Cu₂K₂O₉Se₃ (space group P2₁/c, No. 14) was studied in r²SCAN+U, where its volume of the unit cell (64 atoms) equals 925.4 Å³.
Rb2AuCuSe2 (space group C2/m) was studied in DFT (LDA), where its volume of the unit cell equals 376.8 Å³ and its number of atoms in the cell equals 12.